{"compound": "Rb4As2O7", "space_group": "No. 5", "method": "HSE06 hybrid DFT", "calculated smallest direct band-gap energy Eg,dir [eV]": 5.47, "calculated fundamental gap including spin–orbit effects [eV]": 5.45}
{"compound": "Pt4PdNi", "space_group": "No. 123", "method": "r2SCAN meta-GGA", "net spin moment [μ_B/atom]": 0.44}
{"compound": "Zn5Pt5La2", "space_group": "No. 47", "method": "r2SCAN meta-GGA", "n(La 5d) per atom summed over filled states": 2.3, "barycentre of the filled part of the La 5d band referenced to the Fermi energy [eV]": -2.95, "n(La 4f) per atom summed over filled states": 0.2, "barycentre of the filled part of the La 4f band referenced to the Fermi energy [eV]": -2.46, "n(Pt 5d) per atom summed over filled states": 9.2, "barycentre of the filled part of the Pt 5d band referenced to the Fermi energy [eV]": -3.28}
{"compound": "Ga3AuMg3Ge2", "space_group": "No. 189", "method": "r2SCAN meta-GGA", "DOS at the Fermi level [per eV per atom]": 0.23}
{"compound": "SnCsSe3", "space_group": "No. 2", "system": "point defect Cl(Se), Wyckoff 2i, x = 0.34, y = 0.21, z = 0.95, growth conditions giving the defect its lowest formation energy", "method": "r²SCAN+rVV10 with HSE06 band edges", "formation energy at the VBM for charge state +1 [eV]": -0.20, "formation energy at the VBM for charge state -1 [eV]": 2.92}
{"compound": "ZnCu2SiS3Te", "space_group": "No. 9", "method": "evGW0@r²SCAN", "calculated band-gap energy [eV]": 1.18}
{"compound": "Al2PdNi2", "space_group": "No. 127", "method": "r2SCAN meta-GGA", "Ni 3d projected DOS at the Fermi level (states/eV per Ni atom)": 0.43, "Pd 4d projected DOS at the Fermi level (states/eV per Pd atom)": 0.22, "Al 3p projected DOS at the Fermi level (states/eV per Al atom)": 0.31}
{"compound": "amorphous Si79C21 at 2.414 g/cm³", "method": "r²SCAN+rVV10", "remark": "a learned potential made the glass", "harmonic cV at 100 K [J g⁻¹ K⁻¹]": 0.254, "harmonic cV at 150 K [J g⁻¹ K⁻¹]": 0.427, "harmonic cV at 200 K [J g⁻¹ K⁻¹]": 0.564, "harmonic cV at 250 K [J g⁻¹ K⁻¹]": 0.665, "harmonic cV at 300 K [J g⁻¹ K⁻¹]": 0.740, "harmonic cV at 400 K [J g⁻¹ K⁻¹]": 0.835}
{"compound": "ZnBaOSe", "space_group": "No. 63", "system": "at a temperature of 300 K", "method": "r2SCAN meta-GGA", "frequency at which the normalised accumulated lattice thermal conductivity reaches 50% [cm^-1]": 50, "frequency at which the normalised accumulated lattice thermal conductivity reaches 90% [cm^-1]": 186}
{"compound": "AuK3Se2", "space_group": "No. 167", "system": "holes", "method": "HSE06+SOC", "maximum PF/τ at 300 K [×10¹⁰ W/(m K² s)]": 9.7, "maximum PF/τ at 600 K [×10¹⁰ W/(m K² s)]": 10, "maximum PF/τ at 900 K [×10¹⁰ W/(m K² s)]": 10}
{"compound": "Zn2HgS3", "space_group": "No. 43", "system": "point defect F(S), crystallographic site 16b, atomic coordinates (0.02, 0.42, 0.62)", "method": "r²SCAN with HSE06 band edges", "(-/+) level relative to the valence band maximum [eV]": 1.51, "(-/+) level's depth below the conduction band minimum [eV]": 0.60}
{"compound": "PdS2O7", "space_group": "Cmcm", "system": "(010) surface", "method": "r²SCAN+rVV10", "γ_surf [J/m²]": 0.19}
{"compound": "2H-MoS2", "system": "P(S)–v(Mo) complex", "method": "HSE06 hybrid DFT", "remark": "P_S–v_Mo can rearrange into a lower defect", "Eb for P(S)⁻ + v(Mo)⁻ ⇌ (P(S)–v(Mo))²⁻ (> 0 is attractive) [eV]": 0.81}
{"compound": "Ga2InSb3", "space_group": "No. 9", "system": "(33-1) face", "method": "r²SCAN+rVV10", "γ_surf [J/m²]": 0.63}
{"compound": "C13H19NO4", "space_group": "No. 4", "method": "r²SCAN+rVV10", "minimum H–O interatomic distance [Å]": 0.97, "minimum C–H interatomic distance [Å]": 1.08, "minimum C–C interatomic distance [Å]": 1.39, "minimum C–N interatomic distance [Å]": 1.45}
{"compound": "LiSr2CN2I3", "space_group": "No. 227", "method": "HSE06 hybrid DFT", "calculated band-gap energy [eV]": 5.27}
{"compound": "La2NTe", "space_group": "No. 129", "method": "r²SCAN+rVV10", "n(Te 5s) per atom summed over filled states": 1.6, "barycentre of the filled part of the Te 5s band referenced to the Fermi energy [eV]": -12.22, "n(Te 5p) per atom summed over filled states": 4.5, "barycentre of the filled part of the Te 5p band referenced to the Fermi energy [eV]": -3.97}
{"compound": "AlHgNaCl4", "space_group": "No. 11", "method": "r²SCAN+rVV10", "n(Hg 5d) per atom summed over filled states": 10, "centre of gravity of the occupied Hg 5d states with respect to the top of the valence band [eV]": -4.11, "n(Al 3p) per atom summed over filled states": 1.5, "n(Cl 3p) per atom summed over filled states": 5.5, "centre of gravity of the occupied Cl 3p states with respect to the top of the valence band [eV]": -3.47}
{"compound": "AlNb2C MAX phase", "space_group": "No. 194", "system": "point defect Fe(Al), 25% Fe-doped", "method": "DFT (PBEsol)", "density of states N(E) averaged over approximately EF ± 0.4 eV [states/eV per atom]": 0.430, "spin polarization ratio near the Fermi energy [%]": -2.13, "total spin magnetic moment of the cell [μB]": 1.051, "largest on-site spin moment [μB]": 1.302}
{"compound": "ordered SnSe0.5Te0.5", "space_group": "No. 59", "method": "r2SCAN meta-GGA", "atomic volume [A^3/atom]": 29.8}
{"compound": "InP(110) with a RhSi overlayer", "method": "r²SCAN with HSE06 band edges", "remark": "this method failed a lab check: a barrier's change between two contacts on one III–V crystal; this method failed a lab check: a barrier's change between two nitrides or other such compounds on Si or Ge", "Schottky barrier Φn [eV]": 0.39, "Schottky barrier Φp [eV]": 0.95}
{"compound": "Ag2Mg13", "space_group": "No. 2", "method": "r2SCAN meta-GGA", "stiffness coefficient c11 [GPa]": 68.4, "stiffness coefficient c12 [GPa]": 33.8, "stiffness coefficient c13 [GPa]": 30.5, "stiffness coefficient c22 [GPa]": 85.3, "stiffness coefficient c23 [GPa]": 15.6, "stiffness coefficient c33 [GPa]": 81.3}
{"compound": "Bi2Ca4S", "space_group": "No. 142", "method": "r²SCAN+rVV10", "minimum Ca–S interatomic distance [Å]": 2.59, "minimum Ca–Bi interatomic distance [Å]": 3.15}
{"compound": "Cs5TlCl6", "space_group": "C2/m", "method": "r²SCAN+rVV10", "formation energy relative to the convex hull [meV per atom]": 44, "cohesive energy [eV atom⁻¹]": 3.29, "density [g/cm³]": 3.77, "ΔEf with SOC [eV atom⁻¹]": -2.094}
{"compound": "Co5Pd4Fe4", "space_group": "No. 87", "method": "EAM (force field)", "bulk modulus [GPa]": 167}
{"compound": "AlGa2Y", "space_group": "No. 63", "method": "r2SCAN meta-GGA", "average QTAIM charge of Y [e]": 1.52, "average QTAIM charge of Ga [e]": -1.13, "average QTAIM charge of Al [e]": 0.74}
{"compound": "CrNb5Ta2", "space_group": "No. 55", "method": "r2SCAN meta-GGA", "minimum Nb–Nb interatomic distance [Å]": 2.81, "minimum Ta–Cr interatomic distance [Å]": 2.82}
{"compound": "BS", "space_group": "No. 160", "method": "r²SCAN+rVV10", "effective mass of electrons [m0]": 0.43}
{"compound": "PtBiTe", "space_group": "No. 156", "method": "r²SCAN+rVV10", "n(Te 5s) per atom summed over filled states": 1.9, "barycentre of the filled part of the Te 5s band referenced to the Fermi energy [eV]": -11.68, "n(Te 5p) per atom summed over filled states": 4.2, "barycentre of the filled part of the Te 5p band referenced to the Fermi energy [eV]": -3.46}
{"compound": "BaAu3Sn", "space_group": "P4/nmm", "method": "r2SCAN meta-GGA", "DOS at the Fermi level [per eV per atom]": 0.47}
{"compound": "ordered CdSb0.5As0.5", "space_group": "No. 29", "method": "Boltzmann equation in r²SCAN+rVV10", "coherence fraction κC/(κP + κC) at 300 K from r2SCAN BTE calculations [%]": 12.00, "lattice thermal conductivity anisotropy ratio κ_max/κ_min at 300 K (BTE, r2SCAN)": 1.31, "smallest eigenvalue of the κL tensor at 300 K (r2SCAN-BTE) [W/m-K]": 0.91, "mean phonon Γ/ω at 300 K (r2SCAN BTE) [%]": 4.00, "mean κ_lat at T = 300 K obtained by solving the phonon Boltzmann equation with r2SCAN force constants [W/m-K]": 1.01}
{"compound": "Co4Fe3Ge", "space_group": "No. 123", "system": "(101) face, terminated by a half layer of Co over FeGe", "method": "r2SCAN meta-GGA", "work function [eV]": 4.07}